{"compound": "FeGe2", "space_group": "I4/mcm", "method": "DFT-PBEsol", "current-weighted carrier mean free path ℓ (300 K) [nm]": 10, "absolute spin polarisation of the current [%]": 0.0}
{"compound": "MnIr5 intermetallic", "space_group": "Cmmm", "method": "DFT-PBEsol", "current-weighted carrier mean free path ℓ (300 K) [nm]": 6.8, "net majority-spin polarisation of the electric current [%]": 22}